PBEsol+SOC predicts that AuAg in R-3m has a mean density of states in a window of roughly ±0.2 eV centred on E_F of 0.278 states/eV per atom and an average Fermi velocity of 13.01 10⁵ m/s. optPBE-vdW gives BaAs in P63/mmc a mean density of states in a window of roughly ±0.2 eV centred on E_F of 0.821 states/eV per atom and an average Fermi velocity of 2.841 10⁵ m/s. GGA-PBEsol gives SrCaIr2Fe2Sn4 in C222 (remark: not the ground state) a mean density of states in a window of roughly ±0.2 eV centred on E_F of 1.095 states/eV per atom, a spin polarisation of the electronic states near the Fermi level of -47.05 % and a max. atomic spin moment m_s of 2.073 Bohr magnetons. r2SCAN meta-GGA predicts that D022 niobium trialuminide (-1% uniaxial strain along [100]) has a mean density of states in a window of roughly ±0.2 eV centred on E_F of 0.145 states/eV per atom, an E_strain of 1.118 meV atom⁻¹ and a uniaxial tensile stress (negative in compression) of -2.283 GPa. HSE06 hybrid DFT gives Zr2MgAl in Pmmm a mean density of states in a window of roughly ±0.2 eV centred on E_F of 0.587 states/eV per atom and an average Fermi velocity of 3.501 10⁵ m/s. vdW-DF-C09 gives La2Co in R-3m (on the lattice of La2Rh) a mean density of states in a window of roughly ±0.2 eV centred on E_F of 1.065 states/eV per atom and an average Fermi velocity of 3.505 10⁵ m/s. DFT-LDA predicts that BaRuSb in P4/nmm has a mean density of states in a window of roughly ±0.2 eV centred on E_F of 0.783 states/eV per atom. GGA-PBEsol gives TiTaV2C4 in C2/m a mean density of states in a window of roughly ±0.2 eV centred on E_F of 0.441 states/eV per atom. DFT-LDA gives Nb5Mo3 in P4/mmm (-2.4% uniaxial strain along [001]) a mean density of states in a window of roughly ±0.2 eV centred on E_F of 0.815 states/eV per atom. r²SCAN+rVV10 predicts that MgPtAl5 in P4/mmm has a mean density of states in a window of roughly ±0.2 eV centred on E_F of 0.311 states/eV per atom. GGA-PBEsol gives In4BP5 in R3m a mean density of states in a window of roughly ±0.2 eV centred on E_F of 0.033 states/eV per atom. r²SCAN+rVV10 gives MgAl3O in Pm-3m a mean density of states in a window of roughly ±0.2 eV centred on E_F of 0.792 states/eV per atom. LAK gives TiFeCoSi in F-43m (+1.5% biaxial strain in the (001) plane) a mean density of states in a window of roughly ±0.2 eV centred on E_F of 0.402 states/eV per atom, an average Fermi velocity of 2.784 10⁵ m/s, a spin polarisation of the electronic states near the Fermi level of 96.64 %, a max. atomic spin moment m_s of 0.869 Bohr magnetons, an E_strain of 4.169 meV atom⁻¹ and an average in-plane stress (tensile positive) of 3.761 GPa. GGA-PBEsol predicts that V5Ir in Cmmm has a mean density of states in a window of roughly ±0.2 eV centred on E_F of 0.788 states/eV per atom. vdW-DF predicts that Ni2AgCuIn2 in P3m1 has a mean density of states in a window of roughly ±0.2 eV centred on E_F of 0.460 states/eV per atom. TM gives LaIrAs2 in R-3m a mean density of states in a window of roughly ±0.2 eV centred on E_F of 0.072 states/eV per atom. GGA-PBEsol predicts that Mg4LaAl3 in P4/mmm has a mean density of states in a window of roughly ±0.2 eV centred on E_F of 0.390 states/eV per atom. TM gives HfZr2 in P6/mmm (-1.5% biaxial strain in the (0001) plane, other dimensions held) a mean density of states in a window of roughly ±0.2 eV centred on E_F of 0.715 states/eV per atom, an average Fermi velocity of 3.927 10⁵ m/s, an E_strain of 8.859 meV atom⁻¹ and an average in-plane stress (tensile positive) of -4.270 GPa. OFR2 gives Ba2YZrO6 in C2/m a mean density of states in a window of roughly ±0.2 eV centred on E_F of 1.033 states/eV per atom. GGA-PBEsol predicts that CaV2In4 in I4/mmm (remark: not the ground state) has a mean density of states in a window of roughly ±0.2 eV centred on E_F of 0.729 states/eV per atom, a spin polarisation of the electronic states near the Fermi level of -7.72 % and a max. atomic spin moment m_s of 0.403 Bohr magnetons. HSE06 hybrid DFT gives HoAu2In in Fm-3m a mean density of states in a window of roughly ±0.2 eV centred on E_F of 1.219 states/eV per atom, a spin polarisation of the electronic states near the Fermi level of -67.82 % and a max. atomic spin moment m_s of 3.333 Bohr magnetons. r²SCAN+SOC gives the (11-20) face of Sc4GaC2Sb in P-6m2 (8.3 Å film) a mean density of states in a window of roughly ±0.2 eV centred on E_F of 0.336 states/eV per atom. r²SCAN+D3(BJ) gives LaAu2ZnGa in I-4m2 (on the lattice of SrAu2ZnGa) a mean density of states in a window of roughly ±0.2 eV centred on E_F of 0.619 states/eV per atom. WC gives L12 TiPt3 in Pm-3m a mean density of states in a window of roughly ±0.2 eV centred on E_F of 0.432 states/eV per atom and an average Fermi velocity of 2.549 10⁵ m/s.